First-principles data

Ga10O16Zn (space group R3m)
functional: r²SCAN
unit cell volume (hexagonal axes, 81 atoms): 844.8 Å³

Cd2Ga3P3Se2 (space group Cmc21)
functional: r2SCAN+rVV10
unit cell volume: 3675 Å³
number of atoms in the cell: 160

GeTe (space group P3m1)
functional: rev-vdW-DF2
unit cell volume (Z = 4): 227.3 Å³
volume per atom: 28.41 Å³

AlFe2GaMn2W2 (space group P-4m2)
functional: r²SCAN
unit cell volume (8 atoms): 105.9 Å³

C16H21ClNRu (space group P-1)
functional: r2SCAN+rVV10
unit cell volume (80 atoms): 720.0 Å³

Cs2Hg6S7 (space group P42nm)
functional: r²SCAN
unit cell volume: 846.0 Å³
number of atoms in the cell: 30

Ga2N4ScY (space group I-4m2)
functional: r²SCAN
unit cell volume (Z = 2): 184.8 Å³

Ni2Sc2Sn (space group P4/mbm)
functional: r²SCAN
unit cell volume (10 atoms): 168.2 Å³

InRu4Sc5 (space group P4/mmm)
functional: MACE-MPA-0 (machine-learned potential)
unit cell volume: 177.6 Å³
number of atoms in the cell: 10

GeInP (space group P3m1)
functional: PET-OMat-S (machine-learned potential)
unit cell volume (6 atoms): 154.2 Å³

wurtzite copper hydride
functional: BLYP
unit cell volume (Z = 2): 34.56 Å³

CaGaMg5Sn (space group C2/c)
functional: r2SCAN+D3(BJ)-ATM
unit cell volume (Z = 4): 765.9 Å³

Al5CuNiRu3 (space group Pm)
functional: r²SCAN
unit cell volume: 129.2 Å³
number of formula units Z: 1

Li2MgSb2Zn (space group P-4m2)
functional: BEEF-vdW
unit cell volume: 141.7 Å³
number of formula units Z: 1

AlAsPTl (space group Cm)
functional: PET-OMat-S (machine-learned potential)
unit cell volume (Z = 4): 411.7 Å³
volume per atom: 25.73 Å³

AsMgO6V (space group Cm)
functional: vdW-DF
unit cell volume (18 atoms): 239.1 Å³

CsCl-type PdZr
functional: r²SCAN
unit cell volume: 37.23 Å³
number of formula units Z: 1
volume per atom: 18.61 Å³

Sb4Ta5 (space group I4/m)
functional: PET-OMat-S (machine-learned potential)
unit cell volume: 383.0 Å³
number of atoms in the cell: 18
volume per atom: 21.28 Å³

AlPt3 (space group P-6m2)
functional: WC
unit cell volume: 59.68 Å³
number of atoms in the cell: 4

Al2InS3 (space group C2/m)
functional: rVV10
unit cell volume: 578.0 Å³
number of formula units Z: 4

Ag2Cl6Sn (space group R-3)
functional: PET-MAD-S 1.6 (machine-learned potential)
unit cell volume (hexagonal axes): 691.0 Å³
number of formula units Z: 3

Cd2STe (space group I-42d)
functional: PBEsol
unit cell volume (16 atoms): 466.1 Å³
volume per atom: 29.13 Å³

Mn3AlB6O15 (space group R3)
functional: PBE+U
unit cell volume (hexagonal axes, 75 atoms): 873.0 Å³

BCLa2 (space group C2/m)
functional: PBEsol
unit cell volume: 722.2 Å³
number of formula units Z: 8

Cs2AgSbI6 (space group P4/mmm)
functional: PBEsol
unit cell volume: 419.2 Å³
number of atoms in the cell: 10

MoN2W (space group P63/mmc)
functional: PBEsol
unit cell volume: 79.12 Å³
number of formula units Z: 2

CaMoO6Sr2 (space group C2/m)
functional: HISS
unit cell volume (20 atoms): 272.0 Å³

Pd2B (space group P63/mmc)
functional: MACE-MPA-0 (machine-learned potential)
unit cell volume (6 atoms): 77.40 Å³

CuHgNaS4Sn (space group I-4)
functional: r2SCAN+SOC
unit cell volume (Z = 2): 380.3 Å³

L12 Pt3Sn (space group Pm-3m)
functional: MACE-MPA-0 (machine-learned potential)
unit cell volume (4 atoms): 66.82 Å³

CdSn2Te3 (space group P-3m1)
functional: PBE
unit cell volume (6 atoms): 188.9 Å³

O6S2Zr (space group Pa-3)
functional: PBE
unit cell volume (36 atoms): 610.0 Å³
volume per atom: 16.94 Å³